Task: estimate the r2SCAN shifted to the HSE06 gap result for AgAlGeS4 [I-4].
Answer: ordinary refractive index at 589 nm 2.40 and RI at 589 nm (along c) 2.34